Calculated properties

RbScHf2O6 (space group P-3m1)
functional: r2SCAN+rVV10
unit-cell volume (10 atoms): 126.9 Å³

YZrZn2 (space group Fm-3m)
functional: SevenNet-l3i5 (machine-learned potential)
unit-cell volume: 330.2 Å³
number of formula units Z: 4

beta-Ge3N4 (space group P63/m)
functional: DFT-r2SCAN
unit-cell volume: 172.6 Å³
number of atoms in the cell: 14
volume per atom: 12.33 Å³

Si2GeS6 (space group Fdd2)
functional: DFT-r2SCAN
unit-cell volume (Z = 8): 1884 Å³

Nb2Pd (space group Fmmm)
functional: OFR2
unit-cell volume: 197.7 Å³
number of formula units Z: 4

YWO4 (space group Cmmm)
functional: DFT (LDA)
unit-cell volume: 151.3 Å³
number of atoms in the cell: 12
volume per atom: 12.61 Å³

tetragonal BaTiO3
functional: DFT-PBEsol
unit-cell volume: 63.27 Å³
number of formula units Z: 1

RuNiAl2 (space group Fm-3m)
functional: DFT (LDA)
unit-cell volume: 194.7 Å³
number of atoms in the cell: 16